DFT results

Calculations on AgSc5S8 (F-43m) with r2SCAN with spin–orbit coupling yield a ΔSO of 0.005 eV, a spin splitting ΔEVB of 0.00 meV and a spin-splitting energy ΔE (CB) of 0.00 meV. With r2SCAN with spin–orbit coupling, we obtain for rock-salt barium monoselenide a ΔSO of 0.41 eV, a spin splitting ΔEVB of 0.00 meV, a spin-splitting parameter α of the valence band of 0.00 eV Å, a spin-splitting energy ΔE (CB) of 0.00 meV and a spin-splitting parameter α of the conduction band of 0.00 eV Å.